Simulation summary

[PBE] ZrFe4P2 (space group P42/mnm): magnetic moment = 5.15 μB/formula unit
[r2SCAN+rVV10] AgI3 (space group Immm): magnetic moment per formula unit = 0.00 μB
[PBE] Y2CoAl6 (space group Fm-3m): magnetic moment = 0.00 μB per formula unit
[r2SCAN] intermetallic CoPdNi (space group Imm2, no. 44) (remark: another spin order may be lower): net magnetic moment = 3.04 μB/formula unit